| compound | symmetry | functional | result |
|---|---|---|---|
| AgPdSe2 | R-3m | r²SCAN | plasma energy ħω_p 4.96 eV; Fermi-surface rms average of v$_F$ 6.44 ×10⁵ m/s; resistivity–mean free path product (ρλ) 14.0 ×10⁻¹⁶ Ω m²; smallest intraband plasma frequency 4.26 eV; ω$_p$,max 5.27 eV; ρλ along the most favorable axis 12.5 ×10⁻¹⁶ Ω m² |
| AlBiSe$_2$ | No. 15 | r²SCAN+rVV10 | plasma energy ħω_p 4.28 eV; Fermi-surface rms average of v$_F$ 12.5 ×10⁵ m/s; resistivity–mean free path product (ρλ) 33.6 ×10⁻¹⁶ Ω m²; smallest intraband plasma frequency 0.72 eV; ω$_p$,max 5.46 eV; ρλ along the most favorable axis 20.7 ×10⁻¹⁶ Ω m² |
| Ba$_3$O$_9$Pt$_2$Y | No. 164 | r²SCAN | plasma energy ħω_p 1.12 eV; Fermi-surface rms average of v$_F$ 1.08 ×10⁵ m/s; resistivity–mean free path product (ρλ) 46.1 ×10⁻¹⁶ Ω m²; smallest intraband plasma frequency 1.02 eV; ω$_p$,max 1.17 eV; ρλ along the most favorable axis 43.7 ×10⁻¹⁶ Ω m² |
| LaRh$_4$Sn$_3$Sr$_2$ | No. 115 | r²SCAN | plasma energy ħω_p 2.40 eV; Fermi-surface rms average of v$_F$ 3.33 ×10⁵ m/s; resistivity–mean free path product (ρλ) 29.6 ×10⁻¹⁶ Ω m²; smallest intraband plasma frequency 0.94 eV; ω$_p$,max 2.87 eV; ρλ along the most favorable axis 20.9 ×10⁻¹⁶ Ω m² |
| Cu$_2$GaLaNi | No. 44 | r²SCAN | plasma energy ħω_p 5.04 eV; Fermi-surface rms average of v$_F$ 5.72 ×10⁵ m/s; resistivity–mean free path product (ρλ) 11.5 ×10⁻¹⁶ Ω m²; smallest intraband plasma frequency 3.19 eV; ω$_p$,max 5.82 eV; ρλ along the most favorable axis 8.74 ×10⁻¹⁶ Ω m² |
| AlRh$_2$Zr$_2$ | No. 71 | r²SCAN | plasma energy ħω_p 4.23 eV; Fermi-surface rms average of v$_F$ 4.00 ×10⁵ m/s; resistivity–mean free path product (ρλ) 12.5 ×10⁻¹⁶ Ω m²; smallest intraband plasma frequency 3.15 eV; ω$_p$,max 5.17 eV; ρλ along the most favorable axis 9.27 ×10⁻¹⁶ Ω m² |
| ScIrPdAl | F-43m | r²SCAN | plasma energy ħω_p 5.88 eV; Fermi-surface rms average of v$_F$ 6.73 ×10⁵ m/s; resistivity–mean free path product (ρλ) 9.69 ×10⁻¹⁶ Ω m² |
| Ba9Sr2Ca | P4/mmm | r²SCAN | plasma energy ħω_p 1.78 eV; Fermi-surface rms average of v$_F$ 3.03 ×10⁵ m/s; resistivity–mean free path product (ρλ) 51.0 ×10⁻¹⁶ Ω m²; smallest intraband plasma frequency 1.75 eV; ω$_p$,max 1.84 eV; ρλ along the most favorable axis 47.7 ×10⁻¹⁶ Ω m² |
| Mg2ZrCu9 | R-3m | r²SCAN | plasma energy ħω_p 4.22 eV; Fermi-surface rms average of v$_F$ 4.14 ×10⁵ m/s; resistivity–mean free path product (ρλ) 12.7 ×10⁻¹⁶ Ω m²; smallest intraband plasma frequency 4.07 eV; ω$_p$,max 4.49 eV; ρλ along the most favorable axis 10.8 ×10⁻¹⁶ Ω m² |
| Mg$_{24}$Tm$_5$ | No. 217 | r²SCAN | plasma energy ħω_p 2.81 eV; Fermi-surface rms average of v$_F$ 3.33 ×10⁵ m/s; resistivity–mean free path product (ρλ) 24.5 ×10⁻¹⁶ Ω m² |
| Au$_2$BaGa$_2$Hf | No. 187 | r²SCAN | plasma energy ħω_p 3.24 eV; Fermi-surface rms average of v$_F$ 4.06 ×10⁵ m/s; resistivity–mean free path product (ρλ) 25.1 ×10⁻¹⁶ Ω m²; smallest intraband plasma frequency 1.89 eV; ω$_p$,max 3.74 eV; ρλ along the most favorable axis 22.1 ×10⁻¹⁶ Ω m² |
| Ru$_5$Sc$_6$ | No. 71 | r²SCAN | plasma energy ħω_p 4.14 eV; Fermi-surface rms average of v$_F$ 4.39 ×10⁵ m/s; resistivity–mean free path product (ρλ) 14.1 ×10⁻¹⁶ Ω m²; smallest intraband plasma frequency 3.59 eV; ω$_p$,max 4.95 eV; ρλ along the most favorable axis 11.7 ×10⁻¹⁶ Ω m² |
| CN$_3$Y$_8$ | No. 166 | r²SCAN+rVV10 | plasma energy ħω_p 1.90 eV; Fermi-surface rms average of v$_F$ 2.45 ×10⁵ m/s; resistivity–mean free path product (ρλ) 36.2 ×10⁻¹⁶ Ω m²; smallest intraband plasma frequency 0.53 eV; ω$_p$,max 2.30 eV; ρλ along the most favorable axis 24.9 ×10⁻¹⁶ Ω m² |
| Sc5Ga2Te2 | Cmce | r²SCAN | plasma energy ħω_p 1.48 eV; Fermi-surface rms average of v$_F$ 2.16 ×10⁵ m/s; resistivity–mean free path product (ρλ) 51.8 ×10⁻¹⁶ Ω m²; smallest intraband plasma frequency 1.38 eV; ω$_p$,max 1.57 eV; ρλ along the most favorable axis 46.6 ×10⁻¹⁶ Ω m² |
| LaMgPd$_4$Zn$_2$ | No. 166 | r²SCAN | plasma energy ħω_p 4.71 eV; Fermi-surface rms average of v$_F$ 5.62 ×10⁵ m/s; resistivity–mean free path product (ρλ) 13.7 ×10⁻¹⁶ Ω m²; smallest intraband plasma frequency 4.38 eV; ω$_p$,max 4.87 eV; ρλ along the most favorable axis 12.9 ×10⁻¹⁶ Ω m² |
| In$_3$MgRh$_4$ | No. 139 | r²SCAN | plasma energy ħω_p 4.60 eV; Fermi-surface rms average of v$_F$ 9.20 ×10⁵ m/s; resistivity–mean free path product (ρλ) 22.9 ×10⁻¹⁶ Ω m²; smallest intraband plasma frequency 4.42 eV; ω$_p$,max 4.69 eV; ρλ along the most favorable axis 22.1 ×10⁻¹⁶ Ω m² |
| MgPd$_4$Sn$_2$ | No. 166 | r²SCAN | plasma energy ħω_p 6.42 eV; Fermi-surface rms average of v$_F$ 7.92 ×10⁵ m/s; resistivity–mean free path product (ρλ) 9.97 ×10⁻¹⁶ Ω m²; smallest intraband plasma frequency 5.75 eV; ω$_p$,max 6.73 eV; ρλ along the most favorable axis 9.33 ×10⁻¹⁶ Ω m² |
| CuMgSbSe$_3$ | No. 11 | r²SCAN | plasma energy ħω_p 1.19 eV; Fermi-surface rms average of v$_F$ 2.49 ×10⁵ m/s; resistivity–mean free path product (ρλ) 95.7 ×10⁻¹⁶ Ω m²; smallest intraband plasma frequency 0.67 eV; ω$_p$,max 1.73 eV; ρλ along the most favorable axis 47.8 ×10⁻¹⁶ Ω m² |
| CaCu$_2$Sr$_2$ | No. 127 | r²SCAN | plasma energy ħω_p 2.74 eV; Fermi-surface rms average of v$_F$ 3.68 ×10⁵ m/s; resistivity–mean free path product (ρλ) 26.4 ×10⁻¹⁶ Ω m²; smallest intraband plasma frequency 2.67 eV; ω$_p$,max 2.77 eV; ρλ along the most favorable axis 24.8 ×10⁻¹⁶ Ω m² |
| AlGaPd$_2$Sr$_2$ | No. 72 | r²SCAN | plasma energy ħω_p 4.60 eV; Fermi-surface rms average of v$_F$ 5.91 ×10⁵ m/s; resistivity–mean free path product (ρλ) 14.7 ×10⁻¹⁶ Ω m²; smallest intraband plasma frequency 2.29 eV; ω$_p$,max 5.41 eV; ρλ along the most favorable axis 10.8 ×10⁻¹⁶ Ω m² |
| IrMgPdSc | No. 99 | r²SCAN | plasma energy ħω_p 3.12 eV; Fermi-surface rms average of v$_F$ 5.34 ×10⁵ m/s; resistivity–mean free path product (ρλ) 29.1 ×10⁻¹⁶ Ω m²; smallest intraband plasma frequency 2.73 eV; ω$_p$,max 3.30 eV; ρλ along the most favorable axis 27.6 ×10⁻¹⁶ Ω m² |
| GePdV$_6$ | No. 200 | r²SCAN | plasma energy ħω_p 1.91 eV; Fermi-surface rms average of v$_F$ 1.29 ×10⁵ m/s; resistivity–mean free path product (ρλ) 19.4 ×10⁻¹⁶ Ω m² |
| AgAu$_2$Ba$_2$ | No. 12 | r²SCAN | plasma energy ħω_p 2.81 eV; Fermi-surface rms average of v$_F$ 4.12 ×10⁵ m/s; resistivity–mean free path product (ρλ) 30.2 ×10⁻¹⁶ Ω m²; smallest intraband plasma frequency 2.39 eV; ω$_p$,max 3.23 eV; ρλ along the most favorable axis 25.4 ×10⁻¹⁶ Ω m² |
| Mg4Pd2Au3 | C2/m | r²SCAN | plasma energy ħω_p 6.42 eV; Fermi-surface rms average of v$_F$ 10.3 ×10⁵ m/s; resistivity–mean free path product (ρλ) 12.7 ×10⁻¹⁶ Ω m²; smallest intraband plasma frequency 5.89 eV; ω$_p$,max 7.06 eV; ρλ along the most favorable axis 10.7 ×10⁻¹⁶ Ω m² |